DFT results

crystal & space group & functional & result \\
\hline
intermetallic La$_4$Tl$_3$ & R$\bar{3}$, rhombohedral & PET-MAD-S 1.6 (machine-learned potential) & unit cell volume (hexagonal axes, 42 atoms) 1319 Å³ \\
WVSiGe$_3$ & Amm2, orthorhombic & SCAN & unit-cell volume 170.3 Å³; number of atoms in the cell 12 \\
MgZnSi$_2$Sb$_2$As$_2$ & C2, monoclinic & r2SCAN+SOC & unit cell volume 408.0 Å³; number of formula units Z 2 \\
Cs$_2$KRuC$_6$N$_6$ & Fm$\bar{3}$m, cubic & DFT-PBEsol & unit cell volume 1633 Å³; number of atoms in the cell 64 \\
niobium tungsten molybdenum oxide NbW$_2$MoO$_8$ & Cmmm, orthorhombic & DFT-PBE & unit cell volume 275.9 Å³; number of atoms in the cell 24 \\
Sn$_3$GeO$_8$ & P2/m, monoclinic & rigid-ion Morse (force field) & cell volume V 135.5 Å³; number of formula units Z 1 \\
potassium gold sulfide K$_3$AuS$_2$ & R$\bar{3}$c, rhombohedral & DFT-HSE06 & conventional cell volume (hexagonal axes) 1156 Å³; number of formula units Z 6; volume per atom 32.12 Å³ \\
scandium aluminum zirconium nitride ScAlZr$_{12}$N$_{16}$ & P4/mmm, tetragonal & DFT-r2SCAN & unit-cell volume 369.9 Å³; number of formula units Z 1 \\
LiV2F5 & I41/amd & r2SCAN+U & conventional cell volume 431.4 Å³; number of atoms in the cell 32 \\
SiC & R$\bar{3}$m, rhombohedral & MEAM (force field) & cell volume V (hexagonal axes, Z = 6) 117.6 Å³ \\
intermetallic CaPd$_2$Sn & P4/mmm, tetragonal & DFT-HSE06 & cell volume (Z = 1) 76.80 Å³; volume per atom 19.20 Å³ \\
gadolinium tantalum sulfide GdTaS$_4$ & C2/c, monoclinic & DFT-r2SCAN & conventional cell volume 528.7 Å³; number of formula units Z 4 \\
SnSi5 & Cmc21 & PET-OMAD-S (machine-learned potential) & conventional cell volume (24 atoms) 565.1 Å³; volume per atom 23.54 Å³ \\
intermetallic PdAl & R$\bar{3}$, rhombohedral & DFT-r2SCAN & unit cell volume (hexagonal axes, Z = 39) 1118 Å³; volume per atom 14.33 Å³ \\
Cr3Si-type Mo$_3$Si & - & r2SCAN+rVV10 & unit cell volume (Z = 2) 115.8 Å³; volume per atom 14.48 Å³ \\
SrFeCr2O8 & C2/m & r2SCAN+U & unit cell volume 350.4 Å³; number of formula units Z 2 \\
CaPb2Hf3O9 & Cmmm & DFT-PBEsol & unit cell volume (Z = 2) 413.8 Å³ \\
GaAlAsP & I212121 & DFT-r2SCAN & unit cell volume 345.2 Å³; number of formula units Z 4 \\
Ge$_2$SiO$_6$ & C2, monoclinic & DFT-HSE06 & volume of the unit cell 246.1 Å³; number of atoms in the cell 18 \\
KGaSb4 & Pnma & DFT-HSE06 & cell volume V 802.6 Å³; number of formula units Z 4; volume per atom 33.44 Å³ \\
rubidium vanadium chloride Rb$_2$VCl$_4$ & Cmcm, orthorhombic & r2SCAN+rVV10 & cell volume (28 atoms) 784.8 Å³; volume per atom 28.03 Å³ \\
Ba2ZrPdO6 & Fm-3m & DFT-r2SCAN & volume of the unit cell 549.5 Å³; number of formula units Z 4 \\
intermetallic MgNiRh$_{14}$ & P4/mmm, tetragonal & DFT-r2SCAN & unit cell volume (Z = 1) 218.9 Å³ \\
Rh2Al3 & Fddd & DFT-PBEsol & unit cell volume (Z = 8) 555.4 Å³ \\